First-principles data

compound	symmetry	method	volume [Å³/atom]
Ba2Fe3O6Te	#131	DFT-r2SCAN	21.1